| crystal | symmetry | system | theory | direction-averaged surface stress (tensile positive) [N/m] |
|---|---|---|---|---|
| AuHf2 (103) surface | I4/mmm | top layer AuHf2, then AuHf2 | r2SCAN | 2.5 |
| Pt3Ca5 (100) surface | I4/mcm | top layer Ca, then Pt | r2SCAN | -0.3 |